DFT results

[DFT (PBEsol)] ScAlPAs in I4₁md, No. 109: unit cell volume = 292.3 Å³, number of atoms in the cell = 16
[hybrid DFT (HSE06)] Ca2RhNiZn in Cm: unit cell volume = 198.0 Å³, number of atoms in the cell = 10
[MACE-MPA-0 (machine-learned potential)] skutterudite-type NiSb₃: unit cell volume = 792.6 Å³, number of formula units Z = 8
[DFT (r2SCAN)] Ba₂CaMgCd₂Sb₂As₂ in Cm, No. 8: unit cell volume (20 atoms) = 598.2 Å³, volume per atom = 29.91 Å³
[r2SCAN+rVV10] Ta3Au2Se in P4/nmm: unit cell volume (Z = 2) = 217.8 Å³
[DFT (LDA)] InGaScAsS₃ in Cm, No. 8: unit cell volume = 345.7 Å³, number of formula units Z = 2
[PET-MAD-S 1.6 (machine-learned potential)] Rb₂BaZn₂S₄ in P1̄, No. 2: unit cell volume = 264.3 Å³, number of formula units Z = 1
[SG4] LaCu₂Ni₃ in P6/mmm, No. 191: unit cell volume (Z = 1) = 85.23 Å³
[SCAN] AgAu2Sn in F-43m: unit cell volume (Z = 4) = 299.0 Å³
[DFT (r2SCAN)] LiCuMn₅Te₈ in P4̄2m, No. 111: unit cell volume = 456.3 Å³, number of formula units Z = 1
[DFT (r2SCAN)] Sc₃PtN in Pm3̄m, No. 221: unit cell volume = 82.05 Å³, number of formula units Z = 1, volume per atom = 16.41 Å³
[vdW-DF-cx] ZrPtS₃Se in Pm, No. 6: unit cell volume = 124.8 Å³, number of atoms in the cell = 6, volume per atom = 20.80 Å³
[SevenNet-0 (machine-learned potential)] IrNi₆Cu in P4/mmm, No. 123: unit cell volume (8 atoms) = 91.25 Å³
[r2SCAN+rVV10+SOC] W₃Mo in Pmm2, No. 25: unit cell volume = 127.7 Å³, number of formula units Z = 2
[PET-MAD-S 1.6 (machine-learned potential)] In₅AlP₄As₂ in P3m1, No. 156: unit cell volume = 310.9 Å³, number of atoms in the cell = 12
[EAM (force field)] Ag8Al in I4/mmm: unit cell volume (18 atoms) = 305.8 Å³
[MACE-MPA-0 (machine-learned potential)] marcasite ruthenium diphosphide: unit cell volume (Z = 2) = 88.36 Å³, volume per atom = 14.73 Å³
[HISS] V₂Mo₃ in Fmmm, No. 69: unit cell volume (Z = 4) = 284.7 Å³, volume per atom = 14.23 Å³
[DFT (PBE)] GaBr3 in P21/c: unit cell volume = 706.9 Å³, number of formula units Z = 4
[DFT (PBEsol)] Ti₅AlSb₂ in I4/mcm, No. 140: unit cell volume (32 atoms) = 555.4 Å³
[r2SCAN+rVV10] ZnSnWSe₅ in P3m1, No. 156: unit cell volume (8 atoms) = 186.2 Å³
[r2SCAN+U] Ni₄Al₄O₄(AsO₃)(AsO₄)₃ in P1, No. 1: unit cell volume (Z = 1) = 330.8 Å³
[DFT (r2SCAN)] Y₆As₅Se in C2/m, No. 12: unit cell volume (Z = 2) = 589.4 Å³
[MACE-MPA-0 (machine-learned potential)] NiPtCuAl in F4̄3m, No. 216: unit cell volume = 209.9 Å³, number of formula units Z = 4